Calculated properties

According to r²SCAN+rVV10 shifted to the HSE06 gap, Na₃TcBr₇ (space group Cm, monoclinic) has a n∞ of 2.05, an ε∞ of 4.21, a refractive index at 589 nm of 2.29, a long-wavelength Δn of 0.067, a birefringence at 589 nm of 0.236 and a direct absorption onset at α = 1 μm⁻¹ of 2.36 eV. At the r²SCAN shifted to the HSE06 gap level, Li4TiSe4 (space group I-42m) shows a n∞ of 2.18, an ε∞ of 4.74, a refractive index at 589 nm of 2.33, a long-wavelength Δn of 0.001, a birefringence at 589 nm of 0.006 and an Abbe value of 9.1. At the r²SCAN shifted to the HSE06 gap level, BaSr(CO₃)₂ (space group C2/c, monoclinic) shows a n∞ of 1.63, an ε∞ of 2.65, a refractive index at 589 nm of 1.64, a long-wavelength Δn of 0.151, a birefringence at 589 nm of 0.159 and an Abbe value of 65. According to r²SCAN+U shifted to the HSE06 gap, BaHoFe4O7 (space group P1) has a n∞ of 2.07, an ε∞ of 4.29, a refractive index at 589 nm of 2.28, a long-wavelength Δn of 0.092, a birefringence at 589 nm of 0.393 and a direct absorption onset at α = 1 μm⁻¹ of 2.22 eV. At the r²SCAN+rVV10 shifted to the HSE06 gap level, GaCl2F (space group Pnna) shows a n∞ of 1.61, an ε∞ of 2.60, a refractive index at 589 nm of 1.63, a long-wavelength Δn of 0.081, a birefringence at 589 nm of 0.087 and an Abbe value of 46. At the r²SCAN+rVV10 shifted to the HSE06 gap level, K₂AgYCl₆ (space group P2₁/c, monoclinic) shows a n∞ of 1.72, an ε∞ of 2.96, a refractive index at 589 nm of 1.75, a long-wavelength Δn of 0.010, a birefringence at 589 nm of 0.011 and an Abbe value of 40. At the r²SCAN shifted to the HSE06 gap + spin-orbit coupling level, Pb₂ScSbO₆ (lead scandium antimonate) (space group C2/c, monoclinic) shows a n∞ of 2.33, an ε∞ of 5.41, a refractive index at 589 nm of 2.42, a long-wavelength Δn of 0.011, a birefringence at 589 nm of 0.013 and an Abbe value of 19. According to r²SCAN shifted to the HSE06 gap, KRuV₂O₈ (space group C2/m, monoclinic) has a n∞ of 2.20, an ε∞ of 4.84, a refractive index at 589 nm of 2.45, a long-wavelength Δn of 0.079, a birefringence at 589 nm of 0.240 and a direct absorption onset at α = 1 μm⁻¹ of 2.25 eV. At the r²SCAN shifted to the HSE06 gap + spin-orbit coupling level, Ba₄Bi₃F₁₇ (space group P1, triclinic) shows a n∞ of 1.71, an ε∞ of 2.92, a refractive index at 589 nm of 1.73, a long-wavelength Δn of 0.006, a birefringence at 589 nm of 0.006 and an Abbe value of 41. According to r²SCAN+rVV10 shifted to the HSE06 gap, Fr₂KI₃ (space group P-3m1, trigonal) has a n∞ of 1.73, an ε∞ of 2.99, a refractive index at 589 nm of 1.77, a long-wavelength Δn of 0.010, a birefringence at 589 nm of 0.012 and an Abbe value of 27. At the r²SCAN+U shifted to the HSE06 gap level, W2(HPO4)3(PO4) (space group P1) shows a n∞ of 1.85, an ε∞ of 3.44, a refractive index at 589 nm of 1.87, a long-wavelength Δn of 0.111, a birefringence at 589 nm of 0.314 and a direct absorption onset at α = 1 μm⁻¹ of 1.47 eV. According to r²SCAN shifted to the HSE06 gap, Na₆WO₆ (space group R-3, rhombohedral) has a n∞ of 1.81, an ε∞ of 3.27, a refractive index at 589 nm of 1.86, a long-wavelength Δn of 0.038, a birefringence at 589 nm of 0.044 and an Abbe value of 22.